Crystal, Symmetry, Functional, Result
Hf6Zn4InPb, I4/mmm, MACE-MPA-0 (machine-learned potential), volume of the unit cell (24 atoms) 469.8 Å³; volume per atom 19.58 Å³
Pd2Zn13, "C2/m, #12", r2SCAN meta-GGA, volume of the unit cell 429.0 Å³; number of atoms in the cell 30
MnVInB2, C2/m, DFT (PBEsol), cell volume 214.1 Å³; number of atoms in the cell 20; volume per atom 10.71 Å³
NbRh2Al6, Fmmm, MACE-MPA-0 (machine-learned potential), cell volume (36 atoms) 529.5 Å³; volume per atom 14.71 Å³
Cs2Ni2PuS4, "C2/m, #12", r2SCAN meta-GGA, conventional cell volume (Z = 2) 449.8 Å³
UFeSi, "Pnma, #62", r2SCAN meta-GGA, unit cell volume (12 atoms) 198.6 Å³
trigonal Te, "P3121, #152", DFT (PBEsol), unit cell volume (3 atoms) 96.09 Å³
CaAlNbIr2, "I-4m2, #119", r2SCAN meta-GGA, volume of the conventional unit cell 192.6 Å³; number of formula units Z 2; volume per atom 19.26 Å³
BaInSb, "Pnma, #62", r2SCAN+rVV10, volume of the unit cell (Z = 4) 433.7 Å³; volume per atom 36.14 Å³
LuNi2Ge2, "I4/mmm, #139", r2SCAN+rVV10, volume of the unit cell (Z = 2) 152.4 Å³; volume per atom 15.24 Å³
MgSnO3, "Amm2, #38", HSE06 hybrid DFT, unit-cell volume (10 atoms) 166.8 Å³
ordered Hf0.5Zr0.5O2, "P21/m, #11", DFT (PBE), unit-cell volume 136.6 Å³; number of atoms in the cell 12
Ni7Au, "P4/mmm, #123", DFT (PBE), volume of the unit cell (Z = 1) 94.47 Å³; volume per atom 11.81 Å³
HfSnGe2O8, C2/m, DFT (PBEsol), volume of the unit cell (24 atoms) 260.7 Å³
InSiSe3, "P21/c, #14", r2SCAN+rVV10, unit-cell volume (Z = 4) 504.2 Å³; volume per atom 25.21 Å³
SrSnS2, "P21/c, #14", r2SCAN+rVV10, unit cell volume (16 atoms) 416.0 Å³